Calculated properties

- H12K2N6Sn (#148): r²SCAN bulk-to-shear modulus ratio 2.34, P-wave velocity VP 3.22 km s⁻¹, vt 1.68 km s⁻¹, Debye sound velocity vD 1.88 km s⁻¹, Debye temperature 252 K, κ_min 0.74 W/m-K
- antiperovskite CCo3Sn: r²SCAN shear modulus G 104 GPa, modulus of elasticity 271 GPa
- (001)-oriented Ca5SSe4 surface (#71), terminated by half a plane of CaSe, with CaS beneath and, on the other side, terminated by half a plane of CaSe, with CaSe, CaSe and CaSe beneath: r2SCAN+rVV10 γ_avg 0.86 J m-2, isotropic part of the mean tensile surface stress 0.5 N/m
- S4Se2Ta2V (#160): r2SCAN+rVV10 V-site Vzz -5.42 ×10²¹ V/m², V-site field-gradient asymmetry parameter 0.00, absolute value of eQV_zz/h at the vanadium nucleus 6.82 MHz, highest V NQR frequency 1.46 MHz
- AsRuTa (#216), Si substitutional on As (SiAs): HSE (-/0) acceptor level above the valence band 0.01 eV, (-/0) acceptor level below the conduction band 1.32 eV
- γ-Ti3O5 (C2/c): MS2 (remark: doubtful: it includes the strain energy of another functional's geometry) ΔEf -3.12 eV per atom; vs experiment: Ti3O5 (C2/m): formation enthalpy = -2459.4 kJ/mol, or -3.1862 eV/atom (298 K)
- Li2O8PdS2 (#2): r2SCAN+SOC valence-band spin-splitting energy 0.00 meV, α (VB spin splitting) 0.00 eV Å, spin splitting ΔCB 0.00 meV, spin-splitting coefficient α for conduction electrons 0.00 eV Å
- (10-10)-oriented Br2IK surface (#166), t_film = 9.1 Å: N12 surface EA 4.05 eV